Task: estimate the PET-MAD-S 1.6 (machine-learned potential) result for lithium calcium nitride (LiCaN) (P42/mmc).
Answer: softest optical mode frequency at q = 0 (negative if unstable) 177.6 cm⁻¹

Q: What does SevenNet-l3i5 (machine-learned potential) give for SrCa2As2 (P-3m1)?
A: The softest optical mode frequency at q = 0 (negative if unstable) is 88.04 cm⁻¹.

Task: estimate the DFT-PBEsol result for Sn4GeS5 (R-3m).
Answer: softest optical mode frequency at q = 0 (negative if unstable) -49.94 cm⁻¹

Q: What does rVV10 give for Sn3Se4Te2 (P-3m1) (+1.6% uniaxial strain along [11-20], other dimensions held)?
A: The softest optical mode frequency at q = 0 (negative if unstable) is 17.69 cm⁻¹.

Q: What does DFT-r2SCAN give for the Nb-Mo-Pd compound NbMo3Pd8 (C2/m)?
A: The softest optical mode frequency at q = 0 (negative if unstable) is 33.46 cm⁻¹.

Task: estimate the HISS result for CsLiGeF6 (P312) (ε_biax = +3% in the (0001) plane).
Answer: softest optical mode frequency at q = 0 (negative if unstable) 42.70 cm⁻¹

Task: estimate the DFT-PBEsol result for ScBi2SbS6 (P1).
Answer: softest optical mode frequency at q = 0 (negative if unstable) 36.53 cm⁻¹, average electronic part of the relative permittivity 11.30 and n_∞ (orientational average) 3.361

Task: estimate the MACE-MPA-0 (machine-learned potential) result for the La-Cu-Al-Ga compound LaCuAl2Ga (I4mm).
Answer: softest optical mode frequency at q = 0 (negative if unstable) 99.26 cm⁻¹

Q: What does DFT-PBEsol give for La2Y2PSbBi2 (P2/m)?
A: The softest optical mode frequency at q = 0 (negative if unstable) is 53.98 cm⁻¹.

Task: estimate the DFT-PBEsol result for Cu2STe (P-4m2).
Answer: softest optical mode frequency at q = 0 (negative if unstable) 71.00 cm⁻¹

Q: What does DFT-r2SCAN give for Cd3ZnSeTe3 (Pmm2)?
A: The softest optical mode frequency at q = 0 (negative if unstable) is 35.83 cm⁻¹, the isotropic average of the lattice thermal conductivity tensor at 300 K is 4.637 W/mK and the Tr(κ_L)/3 at 300 K with zero isotopic mass variance is 4.704 W/mK.

Task: estimate the PET-MAD-S 1.6 (machine-learned potential) result for thallium silicide (Tl6Si5) (R-3c).
Answer: softest optical mode frequency at q = 0 (negative if unstable) 22.33 cm⁻¹